Simulation summary

Fe₃Sr₃SbSi₂O₁₄ (space group P321, no. 150) by r2SCAN+U -> root-mean-square displacement of Sr along one axis at 0 K 0.043 Å, root-mean-square displacement of Fe along one axis at 0 K 0.042 Å, root-mean-square displacement of Sb along one axis at 0 K 0.032 Å, root-mean-square displacement of Si along one axis at 0 K 0.044 Å, root-mean-square displacement of O along one axis at 0 K 0.062 Å
saltonseaite (MnNaK₃Cl₆) by r2SCAN+U+rVV10 -> root-mean-square displacement of K along one axis at 0 K 0.065 Å, root-mean-square displacement of Na along one axis at 0 K 0.075 Å, root-mean-square displacement of Mn along one axis at 0 K 0.051 Å, root-mean-square displacement of Cl along one axis at 0 K 0.063 Å
NiCaP₂O₇ (space group P1̄, no. 2) by r2SCAN+U -> root-mean-square displacement of Ca along one axis at 0 K 0.053 Å, root-mean-square displacement of Ni along one axis at 0 K 0.041 Å, root-mean-square displacement of P along one axis at 0 K 0.039 Å, root-mean-square displacement of O along one axis at 0 K 0.057 Å
UCa₂K₃O₆ (space group C2/m, no. 12) by r2SCAN+U -> root-mean-square displacement of K along one axis at 0 K 0.057 Å, root-mean-square displacement of Ca along one axis at 0 K 0.046 Å, root-mean-square displacement of U along one axis at 0 K 0.026 Å, root-mean-square displacement of O along one axis at 0 K 0.059 Å
B2 AlRu (space group Pm3̄m, no. 221) by r²SCAN -> root-mean-square displacement of Ru along one axis at 0 K 0.033 Å, root-mean-square displacement of Al along one axis at 0 K 0.048 Å
La4FeGa3O12 (space group P-1) by r2SCAN+U -> root-mean-square displacement of La along one axis at 0 K 0.033 Å, root-mean-square displacement of Fe along one axis at 0 K 0.037 Å, root-mean-square displacement of Ga along one axis at 0 K 0.035 Å, root-mean-square displacement of O along one axis at 0 K 0.057 Å
C2HK5N4 (space group P4/ncc) by r2SCAN+rVV10 -> root-mean-square displacement of K along one axis at 0 K 0.063 Å, root-mean-square displacement of C along one axis at 0 K 0.064 Å, root-mean-square displacement of N along one axis at 0 K 0.076 Å, root-mean-square displacement of H along one axis at 0 K 0.164 Å
GaInCu₂S₄ (space group I4̄, no. 82) by r²SCAN -> root-mean-square displacement of Cu along one axis at 0 K 0.053 Å, root-mean-square displacement of In along one axis at 0 K 0.041 Å, root-mean-square displacement of Ga along one axis at 0 K 0.043 Å, root-mean-square displacement of S along one axis at 0 K 0.050 Å